## BaSnSb2 in I4/mcm
r2SCAN+rVV10 results
5d-projected local density of states at the Fermi level per eV per barium atom: 0.052
5s-projected local density of states at the Fermi level per eV per tin atom: 0.054
5p-projected local density of states at the Fermi level per eV per tin atom: 0.037
5s-projected local density of states at the Fermi level per eV per antimony atom: 0.006
5p-projected local density of states at the Fermi level per eV per antimony atom: 0.21